{"formula": "La0.5Bi0.5LuO3/Ba0.5Sr0.5Zr0.5Hf0.5O3 heterojunction, (001) orientation, at the in-plane lattice constant of La0.5Bi0.5LuO3", "xc": "a dielectric-dependent hybrid+SOC", "valence band offset (La0.5Bi0.5LuO3 relative to Ba0.5Sr0.5Zr0.5Hf0.5O3) [eV]": 1.12, "calculated band gap of La0.5Bi0.5LuO3 [eV]": 3.99, "calculated band gap of Ba0.5Sr0.5Zr0.5Hf0.5O3 [eV]": 5.71}
{"formula": "Ca0.5Pb0.5Hf0.5Sn0.5O3/PbTiO3 heterojunction, (001) orientation, at the in-plane lattice constant of PbTiO3", "xc": "a dielectric-dependent hybrid+SOC", "valence band offset (Ca0.5Pb0.5Hf0.5Sn0.5O3 relative to PbTiO3) [eV]": -0.067, "calculated band gap of Ca0.5Pb0.5Hf0.5Sn0.5O3 [eV]": 4.446, "calculated band gap of PbTiO3 [eV]": 2.467}
{"formula": "KNbO3/SrZr0.5Sn0.5O3 on SrZr0.5Sn0.5O3(001)", "xc": "a dielectric-dependent hybrid+SOC", "valence band offset (KNbO3 relative to SrZr0.5Sn0.5O3) [eV]": 0.859, "calculated band gap of KNbO3 [eV]": 2.738, "calculated band gap of SrZr0.5Sn0.5O3 [eV]": 6.703}
{"formula": "In0.5Al0.5As0.0625P0.9375/GaAs heterojunction, (110) orientation, at the in-plane lattice constant of GaAs", "xc": "HSE06+SOC", "valence band offset (In0.5Al0.5As0.0625P0.9375 relative to GaAs) [eV]": -0.687, "calculated band gap of In0.5Al0.5As0.0625P0.9375 [eV]": 2.115, "calculated band gap of GaAs [eV]": 1.304}
{"formula": "β-Al0.5Ga1.5O3/β-AlGaO3 heterojunction, (−201) orientation, at the in-plane lattice constant of β-Ga2O3", "xc": "a dielectric-dependent hybrid+SOC", "remark": "this method failed a lab check: barrier for holes", "valence band offset (β-Al0.5Ga1.5O3 relative to β-AlGaO3) [eV]": 0.153}
{"formula": "In0.375Al0.625P0.9375Sb0.0625/ZnSe0.6875Te0.3125 heterojunction, (110) orientation, at the in-plane lattice constant of In0.3125Ga0.6875As", "xc": "HSE06+SOC", "valence band offset (In0.375Al0.625P0.9375Sb0.0625 relative to ZnSe0.6875Te0.3125) [eV]": 0.0905, "calculated band gap of In0.375Al0.625P0.9375Sb0.0625 [eV]": 1.83, "calculated band gap of ZnSe0.6875Te0.3125 [eV]": 1.86}
{"formula": "GaAs0.875P0.125/Ge0.9375Sn0.0625 on Ge(110)", "xc": "HSE06+SOC", "valence band offset (GaAs0.875P0.125 relative to Ge0.9375Sn0.0625) [eV]": -0.763, "calculated band gap of GaAs0.875P0.125 [eV]": 1.39, "calculated band gap of Ge0.9375Sn0.0625 [eV]": 0.482}
{"formula": "AlAs/Ge heterojunction, (110) orientation, at the in-plane lattice constant of Ge", "expt.": "the interface of Ge with AlAs: valence band offset = 0.95 eV (Ge's edge is the higher)", "xc": "HSE06+SOC", "valence band offset (AlAs relative to Ge) [eV]": -1.26, "calculated band gap of AlAs [eV]": 1.97, "calculated band gap of Ge [eV]": 0.716}
{"formula": "LaAl0.25Lu0.75O3/Ba0.5Ca0.5Zr0.25Sn0.75O3 on Ba0.5Ca0.5Zr0.25Sn0.75O3(001)", "xc": "a dielectric-dependent hybrid+SOC", "valence band offset (LaAl0.25Lu0.75O3 relative to Ba0.5Ca0.5Zr0.25Sn0.75O3) [eV]": 1.189, "calculated band gap of LaAl0.25Lu0.75O3 [eV]": 6.383, "calculated band gap of Ba0.5Ca0.5Zr0.25Sn0.75O3 [eV]": 5.116}
{"formula": "In0.0625Al0.9375N/Al0.3125Ga0.6875N on AlN(10−10)", "xc": "HSE06+SOC", "remark": "this method failed a lab check: barrier for holes", "valence band offset (In0.0625Al0.9375N relative to Al0.3125Ga0.6875N) [eV]": -0.472}
{"formula": "AlAs/MgS0.5Se0.5 on Ge(110)", "xc": "HSE06+SOC", "valence band offset (AlAs relative to MgS0.5Se0.5) [eV]": 1.734, "calculated band gap of AlAs [eV]": 1.967, "calculated band gap of MgS0.5Se0.5 [eV]": 3.842}
{"formula": "GaN/Al0.5Ga0.5N on GaN(0001)", "xc": "HSE06+SOC", "remark": "this method failed a lab check: barrier for holes", "valence band offset (GaN relative to Al0.5Ga0.5N) [eV]": 0.340}
{"formula": "YSc0.25In0.75O3/Ba0.5Sr0.5TiO3 heterojunction, (001) orientation, at the in-plane lattice constant of Ba0.5Sr0.5TiO3", "xc": "a dielectric-dependent hybrid+SOC", "valence band offset (YSc0.25In0.75O3 relative to Ba0.5Sr0.5TiO3) [eV]": -0.218, "calculated band gap of YSc0.25In0.75O3 [eV]": 5.49, "calculated band gap of Ba0.5Sr0.5TiO3 [eV]": 3.29}
{"formula": "β-In0.25Ga1.75O3/β-Ga2O3 on β-In0.25Ga1.75O3(−201)", "xc": "a dielectric-dependent hybrid+SOC", "remark": "this method failed a lab check: barrier for holes", "valence band offset (β-In0.25Ga1.75O3 relative to β-Ga2O3) [eV]": 0.057}
{"formula": "Al0.6875Ga0.3125P0.375Sb0.625/Zn0.625Cd0.375Se heterojunction, (110) orientation, at the in-plane lattice constant of InP", "xc": "HSE06+SOC", "valence band offset (Al0.6875Ga0.3125P0.375Sb0.625 relative to Zn0.625Cd0.375Se) [eV]": 1.104, "calculated band gap of Al0.6875Ga0.3125P0.375Sb0.625 [eV]": 1.358, "calculated band gap of Zn0.625Cd0.375Se [eV]": 1.764}
{"formula": "BiAl0.75Sc0.25O3/NaSbO3 heterojunction, (001) orientation, at the in-plane lattice constant of SrTiO3", "xc": "a dielectric-dependent hybrid+SOC", "valence band offset (BiAl0.75Sc0.25O3 relative to NaSbO3) [eV]": 1.72, "calculated band gap of BiAl0.75Sc0.25O3 [eV]": 2.89, "calculated band gap of NaSbO3 [eV]": 3.31}